First-principles data

I4/m Ba2CaWO6(112) covered by F-43m AlAs(110), lattice match 3 by r2SCAN+rVV10 with HSE06 band edges → valence offset (film less substrate) 3.22 eV, conduction offset (film less substrate) 0.956 eV
CaTiO3 (calcium titanium trioxide) [Amm2, No. 38] by GGA-PBEsol → hole mass (harmonic mean over directions) 1.274 m_e
WPd6Ag [P4/mmm, No. 123] by r2SCAN meta-GGA → states at the Fermi level per eV per atom of its element (W 5d) 0.73, states at the Fermi level per eV per atom of its element (Pd 4d) 0.21, states at the Fermi level per eV per atom of its element (Ag 4d) 0.13
La2YAu [Imm2, No. 44] by r2SCAN meta-GGA → volume 31.2 Å³/atom
SbS2 [C2/m, No. 12], p-type transport by HSE06 with spin–orbit coupling → Seebeck coefficient at 300 K (doping 1e+18 per cm³) 562 μV/K, Seebeck coefficient at 300 K (doping 1e+19 per cm³) 369 μV/K, Seebeck coefficient at 300 K (doping 1e+20 per cm³) 211 μV/K, Seebeck coefficient at 300 K (doping 1e+21 per cm³) 94 μV/K
ordered In0.75Ga0.25Se0.5S0.5 [R3m, No. 160] by PET-OMat-S+D3(BJ) (machine-learned potential) → lowest optical phonon at the zone centre (negative if imaginary) 19.34 cm⁻¹
TaIrSi [Pnma] by HSE06 with spin–orbit coupling → undoped conductivity over relaxation time (c, 300 K) 42 ×10¹⁸ per Ω m s, undoped conductivity over relaxation time (c, 600 K) 42 ×10¹⁸ per Ω m s, undoped conductivity over relaxation time (c, 900 K) 42 ×10¹⁸ per Ω m s
V12ZnGa3 [Pmmm] by r2SCAN meta-GGA → net moment 0.48 μB/atom
Bi2TeSeBr2 [P3m1, No. 156] by r2SCAN+rVV10 shifted to the HSE06 gap → refractive index at long wavelengths 3.02, electronic permittivity 9.12, refractive index at 589 nm 3.52, birefringence at long wavelengths 0.237, birefringence at 589 nm 0.423, onset of direct absorption at 1 per μm 1.64 eV
YV2Al20 [Fd-3m] by r2SCAN meta-GGA → plasma frequency 2.68 eV, rms Fermi velocity 3.77 ×10⁵ m/s, resistivity times mean free path 28.8 ×10⁻¹⁶ Ω m²
Pd5Au4In [P4/mmm] by r2SCAN meta-GGA → mean Bader charge (Pd) -0.04 e, mean Bader charge (Au) -0.15 e, mean Bader charge (In) 0.81 e
R-3c Ti2O3(01-12) on P63/mmc Ru(0001), fit 4 by r2SCAN+rVV10 → work of separation 2.74 J/m², shortest distance across 2.19 Å, contact potential -2.15 eV